Calculated properties

We ran SevenNet-0 (machine-learned potential) on Ge2N2O in Cmc2_1, #36 and found that its volume of the unit cell is 286.1 Å³ and its number of atoms in the cell is 20. When CdZn5S4Te2 in R3 is calculated with DFT-LDA, the cell volume (hexagonal axes) is 788.0 Å³ and the number of atoms in the cell is 36. When 9R-BaRuO3 in R-3m, #166 is calculated with r²SCAN, the unit-cell volume (hexagonal axes) is 621.5 Å³ and the number of formula units Z is 9. We ran r²SCAN on BaFeCoP2 in I-4m2, #119 and found that its unit cell volume (10 atoms) is 176.2 Å³ and its volume per atom is 17.62 Å³. When In5Ga2Sb7 in R3m, #160 is calculated with GGA-PBEsol, the conventional cell volume (hexagonal axes) is 1382 Å³ and the number of formula units Z is 3. We ran HSE on TaB2 in Pmmn, #59 and found that its unit-cell volume is 62.46 Å³ and its number of atoms in the cell is 6. We ran SCAN+rVV10 on NiRe2O8 in P-3m1, #164 and found that its unit cell volume is 164.7 Å³ and its number of atoms in the cell is 11. When RbKP6 in I422, #97 is calculated with r²SCAN, the unit cell volume is 520.0 Å³, the number of formula units Z is 2 and the volume per atom is 32.50 Å³. We ran CHGNet 0.3.0 (machine-learned potential) on InAlNSb in P3m1, #156 and found that its volume of the unit cell is 87.23 Å³, its number of atoms in the cell is 4 and its volume per atom is 21.81 Å³. We ran MACE-MPA-0 (machine-learned potential) on Mn6N in P-31m, #162 and found that its cell volume is 73.27 Å³ and its number of atoms in the cell is 7. When KY(SO4)2 in P-3m1, #164 is calculated with r²SCAN, the unit cell volume is 193.4 Å³ and the number of atoms in the cell is 12. When MgZn5Se4Te2 in P31m, #157 is calculated with GGA-PBEsol, the volume of the unit cell is 297.7 Å³ and the number of atoms in the cell is 12. We ran PET-OMat-S (machine-learned potential) on SrCa2LaIr in P4/mmm, #123 and found that its unit cell volume (Z = 1) is 186.0 Å³. When Ba2CoSe2O6Cl2 in Pnnm, #58 is calculated with GGA-PBEsol, the unit-cell volume (Z = 2) is 452.0 Å³ and the volume per atom is 17.38 Å³. We ran GGA-PBE on tetragonal LaOCl in P4/nmm, #129 and found that its unit cell volume (6 atoms) is 119.1 Å³. We ran r²SCAN on Ba2AgZn3Ge4 in P-4m2, #115 and found that its volume of the unit cell is 220.0 Å³, its number of atoms in the cell is 10 and its volume per atom is 22.00 Å³. When Cd2ZnSeSTe in Imm2, #44 is calculated with Stillinger-Weber (force field), the volume of the unit cell (12 atoms) is 321.3 Å³. When Ag2VI3O11 in Pbca, #61 is calculated with PBE0, the unit cell volume (136 atoms) is 2033 Å³. When CuF in F-43m, #216 is calculated with r²SCANh, the unit cell volume (Z = 4) is 109.6 Å³ and the volume per atom is 13.70 Å³. We ran r²SCAN on trirutile Al2TeO6 and found that its conventional cell volume is 173.2 Å³ and its number of formula units Z is 2. We ran HSE on BeCd5Te6 in P3m1, #156 and found that its conventional cell volume (Z = 1) is 398.9 Å³ and its volume per atom is 33.25 Å³. When Co5Fe in Cmmm, #65 is calculated with r²SCAN, the conventional cell volume is 131.7 Å³, the number of atoms in the cell is 12 and the volume per atom is 10.98 Å³. We ran r²SCAN on PdAl2O4 in C2/m and found that its cell volume is 718.2 Å³, its number of formula units Z is 10 and its volume per atom is 10.26 Å³. We ran HSE on CuTlO2 in R-3m, #166 and found that its volume of the conventional unit cell (hexagonal axes, Z = 3) is 180.8 Å³. When MoSiC2 in P6_3mc, #186 is calculated with GGA-PBEsol, the conventional cell volume (8 atoms) is 91.96 Å³ and the volume per atom is 11.50 Å³. We ran r²SCAN on SnGe3 in P2/m, #10 and found that its volume of the conventional unit cell is 207.1 Å³, its number of formula units Z is 2 and its volume per atom is 25.89 Å³. We ran HSE on Ba2CdP2 in Ibam and found that its unit cell volume (20 atoms) is 613.0 Å³. When GaAlWO6 in P-42_1m, #113 is calculated with r²SCAN+rVV10, the volume of the unit cell is 178.4 Å³, the number of formula units Z is 2 and the volume per atom is 9.910 Å³. We ran GGA-PBE on AlMo in Cmmm, #65 and found that its unit cell volume is 61.30 Å³, its number of atoms in the cell is 4 and its volume per atom is 15.33 Å³. When HfTiS4 in Pc is calculated with PET-MAD-S 1.6 (machine-learned potential), the unit cell volume (12 atoms) is 222.6 Å³ and the volume per atom is 18.55 Å³. When Ti2NbCu6 in P6/mmm, #191 is calculated with PET-MAD-S 1.6 (machine-learned potential), the volume of the unit cell is 119.2 Å³, the number of formula units Z is 1 and the volume per atom is 13.24 Å³. When InGaSeTe in Cm, #8 is calculated with DFT-LDA, the unit cell volume is 205.4 Å³ and the number of formula units Z is 2.